{"formula": "Fe3NiO5F", "sg": "P21", "xc": "r2SCANh", "r²SCANh bandgap Eg [eV]": 2.84, "offset of the lowest direct bandgap above the fundamental bandgap with the r2SCANh hybrid functional [eV]": 0.06}